{"formula": "CaLi2Ni9", "sg": "No. 166", "xc": "r2SCAN", "crystallographic density D_x [g/cc]": 6.29, "cohesive energy (E_coh) [eV/atom]": 3.94, "Fermi-level density of states [per eV per atom]": 0.757}
{"formula": "Fe3Ti", "sg": "No. 221", "xc": "r2SCAN", "crystallographic density D_x [g/cc]": 7.09, "energy relative to the most stable decomposition products [meV atom⁻¹]": 163, "cohesive energy (E_coh) [eV/atom]": 4.67, "Fermi-level density of states [per eV per atom]": 0.97}
{"formula": "Mn4Pt5", "sg": "No. 139", "xc": "PBE", "crystallographic density D_x [g/cc]": 15.00, "energy relative to the most stable decomposition products [meV atom⁻¹]": 8, "cohesive energy (E_coh) [eV/atom]": 5.25, "Fermi-level density of states [per eV per atom]": 0.38}
{"formula": "CaNa2S2", "sg": "No. 60", "xc": "r2SCAN+rVV10", "crystallographic density D_x [g/cc]": 2.00, "energy relative to the most stable decomposition products [meV atom⁻¹]": 153, "cohesive energy (E_coh) [eV/atom]": 3.73}
{"formula": "ZnC2H5Cl", "sg": "Pmn21", "xc": "r2SCAN+rVV10", "crystallographic density D_x [g/cc]": 2.23, "energy relative to the most stable decomposition products [meV atom⁻¹]": 107, "cohesive energy (E_coh) [eV/atom]": 3.65}
{"formula": "B2F2HgO3", "sg": "No. 5", "xc": "r2SCAN+rVV10", "crystallographic density D_x [g/cc]": 6.83, "energy relative to the most stable decomposition products [meV atom⁻¹]": 66, "cohesive energy (E_coh) [eV/atom]": 5.18}
{"formula": "CsRbAu2", "sg": "R-3m", "xc": "PBE", "crystallographic density D_x [g/cc]": 5.28, "cohesive energy (E_coh) [eV/atom]": 2.18}
{"formula": "CaLa2S4", "sg": "No. 9", "measured": "CaLa2S4 (I-43d): density 4.524 g/cm³", "xc": "r2SCAN+rVV10", "crystallographic density D_x [g/cc]": 4.55, "cohesive energy (E_coh) [eV/atom]": 5.80}
{"formula": "Ru2CrGe", "sg": "Fm-3m", "xc": "PBE", "crystallographic density D_x [g/cc]": 10.04, "energy relative to the most stable decomposition products [meV atom⁻¹]": -76, "cohesive energy (E_coh) [eV/atom]": 5.56, "Fermi-level density of states [per eV per atom]": 0.04}
{"formula": "CdUO4", "sg": "Cmmm", "xc": "r2SCAN+rVV10", "crystallographic density D_x [g/cc]": 8.15, "energy relative to the most stable decomposition products [meV atom⁻¹]": 5, "cohesive energy (E_coh) [eV/atom]": 5.80}
{"formula": "KNO", "sg": "P21/m", "xc": "r2SCAN", "crystallographic density D_x [g/cc]": 2.30, "energy relative to the most stable decomposition products [meV atom⁻¹]": 15, "cohesive energy (E_coh) [eV/atom]": 3.68}
{"formula": "EuNO2P", "sg": "No. 36", "xc": "r2SCAN+rVV10", "crystallographic density D_x [g/cc]": 5.66, "energy relative to the most stable decomposition products [meV atom⁻¹]": 36, "cohesive energy (E_coh) [eV/atom]": 5.68}
{"formula": "fluorite-type O2Si", "sg": "No. 225", "measured": "O2Si (amorphous, fused quartz): density 2200 kg/m³, or 2.2 g/cm³ (298 K)", "xc": "PBEsol", "crystallographic density D_x [g/cc]": 4.273, "average nearest-neighbor distance [angstrom]": 1.965, "unit-cell parameter a [angstrom]": 4.537, "d_min(Si–any atom) [angstrom]": 1.965}
{"formula": "Ge2SrZn2", "sg": "No. 139", "xc": "r2SCAN", "crystallographic density D_x [g/cc]": 5.96, "cohesive energy (E_coh) [eV/atom]": 2.92, "Fermi-level density of states [per eV per atom]": 0.165}
{"formula": "AgHS", "sg": "No. 198", "xc": "r2SCAN", "crystallographic density D_x [g/cc]": 3.66, "energy relative to the most stable decomposition products [meV atom⁻¹]": 44, "cohesive energy (E_coh) [eV/atom]": 2.82}
{"formula": "N2NaU", "sg": "No. 141", "xc": "PBE", "crystallographic density D_x [g/cc]": 8.21, "cohesive energy (E_coh) [eV/atom]": 5.45}
{"formula": "BP", "sg": "No. 194", "measured": "BP (sphalerite, F-43m): density 2.9 g/cm³ (low-temperature form)", "xc": "r2SCAN", "crystallographic density D_x [g/cc]": 3.371, "average nearest-neighbor distance [angstrom]": 2.175, "unit-cell parameter a [angstrom]": 3.060, "c [angstrom]": 5.076, "d_min(B–any atom) [angstrom]": 2.175}
{"formula": "Au3Ca5", "sg": "No. 140", "xc": "PBE", "crystallographic density D_x [g/cc]": 5.80, "energy relative to the most stable decomposition products [meV atom⁻¹]": -3, "cohesive energy (E_coh) [eV/atom]": 3.03, "Fermi-level density of states [per eV per atom]": 0.59}
{"formula": "Li6MgNa6", "sg": "No. 191", "xc": "r2SCAN", "crystallographic density D_x [g/cc]": 0.91, "energy relative to the most stable decomposition products [meV atom⁻¹]": 100, "cohesive energy (E_coh) [eV/atom]": 1.26, "Fermi-level density of states [per eV per atom]": 0.52}
{"formula": "GeLiNi", "sg": "No. 129", "case": "no spin", "xc": "PBE", "crystallographic density D_x [g/cc]": 4.96, "cohesive energy (E_coh) [eV/atom]": 3.71, "Fermi-level density of states [per eV per atom]": 0.43}
{"formula": "I5La6Si4", "sg": "No. 38", "xc": "r2SCAN+rVV10", "crystallographic density D_x [g/cc]": 5.22, "cohesive energy (E_coh) [eV/atom]": 4.71, "Fermi-level density of states [per eV per atom]": 0.30}
{"formula": "AgBaSe3Y", "sg": "No. 63", "xc": "r2SCAN+rVV10", "crystallographic density D_x [g/cc]": 5.92, "energy relative to the most stable decomposition products [meV atom⁻¹]": -22, "cohesive energy (E_coh) [eV/atom]": 4.79}
{"formula": "Ag2CdHf", "sg": "No. 225", "xc": "r2SCAN", "crystallographic density D_x [g/cc]": 11.30, "energy relative to the most stable decomposition products [meV atom⁻¹]": 78, "cohesive energy (E_coh) [eV/atom]": 3.30, "Fermi-level density of states [per eV per atom]": 0.38}
{"formula": "CoSbTh", "sg": "No. 186", "xc": "r2SCAN", "crystallographic density D_x [g/cc]": 10.11, "energy relative to the most stable decomposition products [meV atom⁻¹]": 111, "cohesive energy (E_coh) [eV/atom]": 5.03, "Fermi-level density of states [per eV per atom]": 0.41}
{"formula": "F6LiV2", "sg": "No. 149", "xc": "r2SCAN+U", "crystallographic density D_x [g/cc]": 3.79, "energy relative to the most stable decomposition products [meV atom⁻¹]": 17}
{"formula": "Ge4Pt4Zr3", "sg": "No. 71", "xc": "r2SCAN", "crystallographic density D_x [g/cc]": 11.80, "cohesive energy (E_coh) [eV/atom]": 5.90, "Fermi-level density of states [per eV per atom]": 0.126}
{"formula": "NaTaO3", "sg": "R-3c", "measured": "NaTaO3 (perovskite type, Pnma): density 7.119 g/cm³ (X-ray cell volume)", "xc": "r2SCAN+rVV10", "crystallographic density D_x [g/cc]": 7.14, "cohesive energy (E_coh) [eV/atom]": 6.54}
{"formula": "Ra2ScTaO6", "sg": "Fm-3m", "xc": "r2SCAN", "crystallographic density D_x [g/cc]": 8.88, "cohesive energy (E_coh) [eV/atom]": 6.60}
{"formula": "Fe5LiO8", "sg": "No. 212", "measured": "density 4.75 g/cm³ (ordered structure, x-ray)", "xc": "r2SCAN+U", "crystallographic density D_x [g/cc]": 4.74, "energy relative to the most stable decomposition products [meV atom⁻¹]": -16}
{"formula": "RbAg3Cl4", "sg": "Pm-3m", "xc": "PBEsol", "crystallographic density D_x [g/cc]": 4.878, "average nearest-neighbor distance [angstrom]": 2.862, "unit-cell parameter a [angstrom]": 5.724, "Rb–neighbour distance averaged over the 6 closest atoms [angstrom]": 2.862, "Ag–neighbour distance averaged over the 6 closest atoms [angstrom]": 2.862}
{"formula": "Li2Sn5", "sg": "No. 127", "xc": "r2SCAN", "crystallographic density D_x [g/cc]": 6.13, "energy relative to the most stable decomposition products [meV atom⁻¹]": 37, "cohesive energy (E_coh) [eV/atom]": 2.93, "Fermi-level density of states [per eV per atom]": 0.38}
{"formula": "BaPaIr2", "sg": "Fm-3m", "xc": "r2SCAN", "crystallographic density D_x [g/cc]": 13.91, "cohesive energy (E_coh) [eV/atom]": 5.77, "Fermi-level density of states [per eV per atom]": 0.86}